DFT results

We ran HSE on interstitial Cu in amorphous SnO2 (remark: this method failed its lab check; a learned potential made the glass; often metastable) and found that its site-to-site spread (1σ) of the (+2/+1) transition level above the valence band maximum is 0.14 eV.

When Pb<sub>3</sub>MgSe<sub>2</sub>Te<sub>2</sub> in R3m, No. 160 ((10-10) biaxial strain, ε = +1%) is calculated with GGA-PBEsol, the E<sub>strain</sub> is 1.378 meV per atom and the mean in-plane stress (negative in compression) is 0.758 GPa.

We ran a dielectric-dependent hybrid+SOC on LaGa0.25Sc0.75O3/BaTiO3 on LaGa0.25Sc0.75O3(001) and found that its hole barrier from LaGa<sub>0.25</sub>Sc<sub>0.75</sub>O<sub>3</sub> into BaTiO<sub>3</sub> is -0.337 eV, its computed band gap of LaGa<sub>0.25</sub>Sc<sub>0.75</sub>O<sub>3</sub> is 6.390 eV and its computed band gap of BaTiO<sub>3</sub> is 3.159 eV.

When Ba2Au2SnP in P-6m2 is calculated with r²SCAN, the average Bader volume per Ba atom is 27.6 Å3, the average Bader volume per Au atom is 30.1 Å3, the average Bader volume per Sn atom is 31.6 Å3 and the average Bader volume per P atom is 27.6 Å3.

We ran r2SCAN+rVV10 on LiBeSb in P6<sub>3</sub>mc, No. 186 and found that its ΔE<sub>f</sub> is -0.33 eV atom⁻¹.

We ran r2SCAN+SOC on holes in fergusonite LaNbO4 in C2/c and found that its Seebeck coefficient (1e+18 cm⁻³ doping, 300 K) is 688 μV/K, its Seebeck coefficient (1e+19 cm⁻³ doping, 300 K) is 490 μV/K, its Seebeck coefficient (1e+20 cm⁻³ doping, 300 K) is 294 μV/K and its Seebeck coefficient (1e+21 cm⁻³ doping, 300 K) is 115 μV/K.

When substitutional Sc on the Ag site (Sc<sub>Ag</sub>) in Ag<sub>2</sub>O<sub>3</sub> in Fdd2, No. 43 (on 1 of 12 sublattice sites) is calculated with HSE, the substitution energy E<sub>sub</sub> is -9.37 eV.

We ran HSE on a native F interstitial (F<sub>i</sub>) in RhSF in P3m1, No. 156 and found that its trap level E<sub>t</sub> − E<sub>v</sub> (+/−) is 1.31 eV and its trap depth E<sub>c</sub> − E<sub>t</sub> (+/−) is 0.73 eV.

We ran r²SCAN on NdSeF in P4/nmm and found that its average frequency weighted by the Nd partial VDOS is 121 cm⁻¹, its average frequency weighted by the Se partial VDOS is 149 cm⁻¹ and its average frequency weighted by the F partial VDOS is 250 cm⁻¹.

We ran r²SCAN on Sc2Nb2AlC2Br in P63/mmc and found that its net spin moment is 0.00 Bohr magnetons per atom.

When RbKMoCl<sub>4</sub>Br<sub>2</sub> in C2, No. 5 (+2.4% uniaxial deformation along [001]) is calculated with MACE-MPA-0 (machine-learned potential), the E<sub>strain</sub> is 0.691 meV per atom and the uniaxial stress σ (positive in tension) is 0.270 GPa.

We ran r2SCAN+rVV10 on Ag<sub>2</sub>HgSiSeS<sub>3</sub> (11-1) in Cm, No. 8 (remark: perhaps lowered by a distortion) and found that its surface energy σ is 0.46 J/m².

We ran HSE on a neutral O vacancy defect (Vac<sub>O</sub>) (next to 1 Mn and 2 Pd) in MnPdO<sub>4</sub> in C2/m, No. 12 (periodic cell with 36 atoms) (remark: not the ground state) and found that its computed widest band gap in the vicinity of the Fermi level is 1.413 eV, its computed energy gap between occupied and unoccupied states is 1.413 eV, its net magnetic moment of the simulation cell (spin only) is 18 Bohr magnetons and its highest spin moment of any atom is 2.894 Bohr magnetons.

When VF3·2H2O in P21/c is calculated with r2SCAN+U+rVV10, the average Bader charge of V is 2.12 e, the average Bader charge of O is -1.26 e, the average Bader charge of H is 0.66 e and the average Bader charge of F is -0.75 e.

We ran r2SCAN+D3(BJ) on GaAlP<sub>2</sub> in C2/m, No. 12 (remark: doubtful) and found that its static dielectric constant ε<sub>0</sub> is 11.4.

We ran r²SCAN on Li4Am(BO3)2 in P42/mnm and found that its ΔE<sub>hull</sub> is 30 meV per atom, its atomization energy per atom is 5.44 eV atom⁻¹, its density is 4.68 g/cc and its formation energy with SOC is -2.509 eV atom⁻¹.